First-principles data

MgWIr2 in P4/mmm by r2SCAN (remark: metallic, and in good metals electrons carry most of the heat) → bulk over shear modulus 1.60, longitudinal sound speed 4.84 km/s, transverse sound speed 2.82 km/s, mean sound speed 3.13 km/s, Debye temperature 378 K, minimum lattice thermal conductivity 0.96 W/(m K)